When Ba2SrCaTi4O12 in I4mm is calculated with r²SCAN, the volume of the conventional unit cell (40 atoms) is 493.1 Å³.
We ran HSE06 on ZrPtNiGa in P-6m2 and found that its volume of the conventional unit cell (Z = 2) is 127.0 Å³.
We ran PBEsol on Sr2Ba4Te5S in Cm, monoclinic and found that its volume of the conventional unit cell is 912.9 Å³ and its number of atoms in the cell is 24.
When ordered Al0.75Ga0.25SF in P3m1, trigonal is calculated with r²SCAN+D3(BJ), the volume of the conventional unit cell is 227.7 Å³ and the number of atoms in the cell is 12.
We ran r²SCAN on SnCu2Br5 in I4/m, tetragonal and found that its volume of the conventional unit cell is 449.1 Å³ and its number of atoms in the cell is 16.
We ran PBEsol+D3(BJ) on La2Na2AsCl5 in I4/mmm, tetragonal and found that its volume of the conventional unit cell is 591.0 Å³ and its number of formula units Z is 2.
We ran vdW-DF3-opt2 on Sn3Lu5 in P6_3/mcm, hexagonal and found that its volume of the conventional unit cell (16 atoms) is 412.6 Å³ and its volume per atom is 25.79 Å³.
When Bi5Sb3Se12 in Pm, monoclinic is calculated with PBE+D3(BJ), the volume of the conventional unit cell (Z = 1) is 541.0 Å³.
When CuAu-ordered GaInP2 in P-4m2, tetragonal is calculated with PBE+D4, the volume of the conventional unit cell is 90.71 Å³ and the number of formula units Z is 1.
We ran r²SCAN+SOC on AlCu2Ru in Pmmm, orthorhombic and found that its volume of the conventional unit cell (Z = 1) is 50.11 Å³.
When Al4Ru6WTi in Pmmm, orthorhombic is calculated with PET-OMat-S (machine-learned potential), the volume of the conventional unit cell is 168.8 Å³, the number of formula units Z is 1 and the volume per atom is 14.06 Å³.
When SnY2N2 in I4/mmm, tetragonal is calculated with PBEsol, the volume of the conventional unit cell (10 atoms) is 168.3 Å³.
We ran PET-OMat-S (machine-learned potential) on Al2GaInSe6 in R3, rhombohedral and found that its volume of the conventional unit cell (hexagonal axes) is 682.8 Å³ and its number of formula units Z is 3.
We ran rVV10 on In2ZnP2I2 in R3m, rhombohedral and found that its volume of the conventional unit cell (hexagonal axes) is 1304 Å³ and its number of formula units Z is 6.
We ran r²SCAN on Ag5Ga3 in C2/m and found that its volume of the conventional unit cell (Z = 2) is 270.7 Å³.
When Pt3La4Te in P6_3/mmc, hexagonal is calculated with r²SCAN+rVV10, the volume of the conventional unit cell is 460.5 Å³ and the number of formula units Z is 2.
We ran BEEF-vdW on ordered Ta0.5Nb0.5N in P31m, trigonal and found that its volume of the conventional unit cell (12 atoms) is 139.1 Å³ and its volume per atom is 11.59 Å³.
We ran r²SCAN on RhIrTa6 in Pm-3, cubic and found that its volume of the conventional unit cell is 135.7 Å³ and its number of atoms in the cell is 8.
When InAgCs2Cl4F2 in I4/mmm, tetragonal is calculated with r²SCAN, the volume of the conventional unit cell (20 atoms) is 516.8 Å³ and the volume per atom is 25.84 Å³.
When Zn5CdSe3Te3 in P3m1, trigonal is calculated with PET-OMAD-S (machine-learned potential), the volume of the conventional unit cell is 313.0 Å³ and the number of formula units Z is 1.
We ran PBE on hexagonal Ni2P and found that its volume of the conventional unit cell is 100.8 Å³ and its number of formula units Z is 3.
When CdTa3 in Cmmm, orthorhombic is calculated with MS-B86bl, the volume of the conventional unit cell is 146.3 Å³ and the number of atoms in the cell is 8.
When GaAuZr in F-43m, cubic is calculated with HSE06, the volume of the conventional unit cell (12 atoms) is 245.2 Å³.
We ran PBEsol on TaAgO3 in R3c, rhombohedral and found that its volume of the conventional unit cell (hexagonal axes, 30 atoms) is 358.9 Å³.
We ran r²SCAN+rVV10 on SnPbTe2 in Amm2, orthorhombic and found that its volume of the conventional unit cell (8 atoms) is 262.5 Å³ and its volume per atom is 32.81 Å³.
When Sc2CdSe4 in Fd-3m, cubic is calculated with r²SCAN, the volume of the conventional unit cell (56 atoms) is 1434 Å³ and the volume per atom is 25.60 Å³.
We ran r²SCAN on Ca4Sr2SeTe5 in C2/m, monoclinic and found that its volume of the conventional unit cell (Z = 2) is 796.1 Å³.
We ran r²SCAN on Zn2IrSr in R3m, rhombohedral and found that its volume of the conventional unit cell (hexagonal axes) is 265.1 Å³ and its number of formula units Z is 3.
We ran PBEsol on PbCd2SnSe4 in Fmmm and found that its volume of the conventional unit cell is 1589 Å³, its number of atoms in the cell is 64 and its volume per atom is 24.83 Å³.
We ran r²SCAN+U on IrNiMg2O6 in R3, rhombohedral and found that its volume of the conventional unit cell (hexagonal axes, 30 atoms) is 307.5 Å³ and its volume per atom is 10.25 Å³.
We ran r²SCAN on In3Cd3P3Se2S in Cm, monoclinic and found that its volume of the conventional unit cell is 639.1 Å³, its number of formula units Z is 2 and its volume per atom is 26.63 Å³.
We ran r²SCAN on MoO3 in P2_1, monoclinic and found that its volume of the conventional unit cell is 858.9 Å³, its number of atoms in the cell is 64 and its volume per atom is 13.42 Å³.